First-principles data

PBEsol gives the ordered Cd$_{0.8}$Hg$_{0.2}$Se (100) surface [I$\bar{4}$m2, tetragonal] (4.3 Å slab) a VBM depth below vacuum of 5.61 eV. r2SCAN gives Tm(HCO2)3 [R3m] an electric field gradient V$_{zz}$ at H of 2.38 ×10²¹ V/m², a η$_Q$(H) of 0.06, a magnitude of the H quadrupole coupling constant of 0.164 MHz, a frequency of the uppermost H NQR line of 0.126 MHz, an electric field gradient V$_{zz}$ at C of 4.55 ×10²¹ V/m² and a η$_Q$(C) of 0.68. r2SCAN+rVV10 predicts that CsAgPb2Cl6 [P1] has a hole effective mass along a direction 16° from [10$\bar{1}$] of 0.62 m0, a hole effective mass along a direction 4° from [101] of 0.74 m0 and a m$_h$* (16° from b*) of 1.3 m0. r2SCAN+rVV10 with HSE06 band edges gives F incorporated on the Te sublattice in Na$_3$NdSc$_2$Te$_6$ [C2/m, monoclinic] (8j site at (0.25, 0.18, 0.27), most favorable growth conditions for the defect) an energy of formation for net charge +1 with the electron chemical potential at the VBM of -0.21 eV and an energy of formation for net charge 0 with the electron chemical potential at the VBM of 1.28 eV.